hexagonal Y<sub>2</sub>Ni<sub>3</sub>Si in P6<sub>3</sub>/mmc | r²SCAN | shear modulus G: 65.8 GPa | Young modulus: 168 GPa | Poisson's ratio σ: 0.28 | theoretical density: 6.83 g/cm3 | B: 126 GPa | universal anisotropy: 0.29
hexagonal Y<sub>2</sub>Ni<sub>3</sub>Ga<sub>6</sub> in P-62m | r²SCAN | V<sub>zz</sub> at the Y nucleus: -1.94 ×10²¹ V/m² | electric field gradient asymmetry η at the yttrium nucleus: 0.00 | V<sub>zz</sub> at the Ni nucleus: 0.93 ×10²¹ V/m² | electric field gradient asymmetry η at the nickel nucleus: 0.70 | Ni quadrupolar coupling constant C<sub>Q</sub> (absolute value): 3.63 MHz | maximum nickel nuclear quadrupole resonance (NQR) frequency: 1.96 MHz
monoclinic Ba<sub>2</sub>SiSe<sub>2</sub>S<sub>2</sub> in P2<sub>1</sub>/m | r2SCAN+rVV10 | rms displacement u<sub>rms</sub> of Se along [100] at T = 298 K: 0.135 Å | r.m.s. amplitude of vibration of selenium parallel to the b axis at 298 K: 0.100 Å | √⟨u_c²⟩ of Se at 298 K: 0.124 Å | rms displacement u<sub>rms</sub> of S along [100] at T = 298 K: 0.116 Å | r.m.s. amplitude of vibration of sulfur parallel to the b axis at 298 K: 0.191 Å | √⟨u_c²⟩ of S at 298 K: 0.099 Å
Ba2Bi2O5 in P21/c | SCAN | cell volume per atom: 19 A^3/atom
Ca2(O2)F2 in P-3m1 | HSE06 | computed E<sub>g</sub> (direct): 5.56 eV
Co2Ni4In2BC in I4/mmm | PBEsol | computed bandgap energy: 0.0 eV
monoclinic La<sub>5</sub>Sn<sub>2</sub>O<sub>12</sub> in C2/m | r²SCAN | cell volume per atom: 16 A^3/atom
trigonal GaGeAsS in P3m1, hole carriers | r2SCAN + SOC (remark: The undoped crystal's own electrons and holes change the coefficient by 10 μV/K or more up to 10¹⁸ per cm³ at 900 K, and the second set's often at heavier doping and lower temperature too. Those values hang on the gap, and on giving electrons and holes the same relaxation time. r2SCAN usually makes a gap too narrow. HSE06 gives these bands a gap of 1.50 eV) | Seebeck coefficient (1e+18 cm⁻³ doping, 600 K): 542 μV/K | Seebeck coefficient (1e+19 cm⁻³ doping, 600 K): 345 μV/K | Seebeck coefficient (1e+20 cm⁻³ doping, 600 K): 160 μV/K | Seebeck coefficient (1e+21 cm⁻³ doping, 600 K): 48 μV/K
triclinic Lu<sub>4</sub>(Te<sub>4</sub>O<sub>10</sub>)(SO<sub>4</sub>)<sub>4</sub> in P-1 | r²SCAN | elastic tensor component C<sub>45</sub>: -0.8 GPa | elastic tensor component C<sub>46</sub>: -0.8 GPa | elastic tensor component C<sub>56</sub>: -0.1 GPa
orthorhombic YNbO<sub>2</sub>(SeO<sub>3</sub>)<sub>2</sub> in Cmce | HSE06 | computed E<sub>g</sub> (direct): 3.86 eV | computed SOC-corrected band gap: 3.82 eV
rhombohedral Sc<sub>2</sub>Fe<sub>3</sub>Ru in R-3m | r²SCAN | shear modulus G: 68.5 GPa | Young modulus: 175 GPa | Poisson's ratio σ: 0.28 | theoretical density: 6.55 g/cm3 | B: 133 GPa | universal anisotropy: 0.21
Ba2PtHfO6 in Fm-3m, holes | r2SCAN + SOC | Seebeck coefficient (1e+18 cm⁻³ doping, 300 K): 703 μV/K | Seebeck coefficient (1e+19 cm⁻³ doping, 300 K): 505 μV/K | Seebeck coefficient (1e+20 cm⁻³ doping, 300 K): 309 μV/K | Seebeck coefficient (1e+21 cm⁻³ doping, 300 K): 133 μV/K
Ca2CoPO6 in Fm-3m | MACE-MPA-0 (machine-learned potential) | bulk elastic modulus: 147 GPa
orthorhombic Hf<sub>2</sub>N<sub>2</sub>S in Immm, Si<sub>N</sub> defect, at the defect's most favorable μ limit | r2SCAN with HSE06 band edges (remark: further charges may be stable) | formation energy at the VBM for charge state +3: -0.40 eV | formation energy at the VBM for charge state +2: 1.08 eV | formation energy at the VBM for charge state +1: 3.08 eV | formation energy at the VBM for charge state 0: 4.75 eV | formation energy at the VBM for charge state -1: 6.33 eV
hexagonal Mg<sub>3</sub>IrIn<sub>3</sub>Ge<sub>2</sub> in P-62m | HSE06 | computed bandgap energy: 0.0 eV
monoclinic RbCl<sub>2</sub>F(0 1 0) surface in Cm, 11.5 Å thick | GAM (remark: doubtful: it includes the strain energy of another functional's geometry) | surface energy σ: 0.1 J m⁻²
melt-quenched amorphous TiO<sub>2</sub>, Sc<sub>Ti</sub> defect, site average | HSE06 (remark: this method missed its lab check; a learned potential made the glass; only 3 of 6 sites gave a value) | unrelaxed charge transition level from E<sub>VBM</sub>, 0 → -1 in the 0 geometry: 2.85 eV | E<sub>c</sub> − E<sub>vert</sub>(0→-1): 1.40 eV
YPdIn3 in Pnma | r²SCAN | mean Bader atomic volume of yttrium: 18.4 Å³ | mean Bader atomic volume of palladium: 21.8 Å³ | mean Bader atomic volume of indium: 24.8 Å³
rhombohedral Pb<sub>4</sub>Sb<sub>3</sub> in R-3m | rev-vdW-DF2 (remark: with spin-orbit coupling) | energy relative to the most stable decomposition products: 63 meV atom⁻¹
double perovskite Ca<sub>2</sub>MgWO<sub>6</sub>, T/K = 600 | r²SCAN | lattice thermal conductivity κ<sub>L</sub> in the a direction: 2.8 W/mK | b-direction phonon thermal conductivity k<sub>ph</sub>: 2.6 W/mK | κ<sub>ph</sub> ∥ c: 2.9 W/mK
BaMnRhP2 in I-4m2, No. 119 | r²SCAN | N(E) within ~0.2 eV of E<sub>F</sub>: 0.508 states/eV per atom
triclinic GaTiF<sub>6</sub> in P-1 | r2SCAN+U (remark: the magnetic order is undecided) | maximum atomic magnetic moment μ<sub>max</sub>: 0.72 μ_B | saturation magnetization: 0.12 T | energy change from FM to the most stable non-FM ordering: 0.0 meV per magnetic atom
tetragonal Ca<sub>2</sub>IrInC in P4/mmm | r²SCAN | formation energy: -0.4 eV atom⁻¹
hexagonal Y<sub>8</sub>Pt in P-62m | r²SCAN | average Bader charge of Y: 0.33 e | average Bader charge of Pt: -2.61 e
cubic Ti<sub>3</sub>ZnN in Pm-3m | MS1 | cell volume per atom: 14 A^3/atom
orthorhombic InAsSe<sub>3</sub> in Cmc2<sub>1</sub>, Mg<sub>In</sub> defect, at the defect's most favorable μ limit | r2SCAN+rVV10 with HSE06 band edges | formation energy at the VBM for charge state +1: 1.24 eV | formation energy at the VBM for charge state 0: 0.72 eV | formation energy at the VBM for charge state -1: 0.73 eV
hexagonal Zr<sub>6</sub>RhTe<sub>2</sub> in P-62m | r²SCAN | zirconium 4d occupation number per atom: 3.2 | occupied Zr 4d band center relative to the Fermi level: -1.92 eV | rhodium 4d occupation number per atom: 8.2 | occupied Rh 4d band center relative to the Fermi level: -3.30 eV | tellurium 5s occupation number per atom: 1.6 | occupied Te 5s band center relative to the Fermi level: -13.17 eV
triclinic Ca<sub>3</sub>Al<sub>3</sub>N<sub>5</sub> in P-1 | r²SCAN | r2SCAN-calculated ε<sub>inf</sub>: 4.80
monoclinic K<sub>3</sub>SnAs<sub>3</sub> in Cm | r2SCAN+rVV10 | average Bader charge of K: 0.75 e | average Bader charge of Sn: 0.19 e | average Bader charge of As: -0.81 e
LaPd4Cu2 in I4/mmm | r²SCAN | V<sub>zz</sub> at the La nucleus: -5.59 ×10²¹ V/m² | electric field gradient asymmetry η at the lanthanum nucleus: 0.00 | La quadrupolar coupling constant C<sub>Q</sub> (absolute value): 27.9 MHz | maximum lanthanum nuclear quadrupole resonance (NQR) frequency: 5.97 MHz | V<sub>zz</sub> at the Pd nucleus: 10.6 ×10²¹ V/m² | electric field gradient asymmetry η at the palladium nucleus: 0.24
monoclinic Al<sub>2</sub>SnWO<sub>8</sub> in Cm, Bi<sub>Sn</sub> defect, 1-in-4 replacement | r²SCAN | energy of substitution: 3.3 eV
cubic MoSBr in F-43m | r²SCAN (remark: signs depend on the cell's orientation) | electronic contribution to the electro-optic coefficient r41: -2.21 pm/V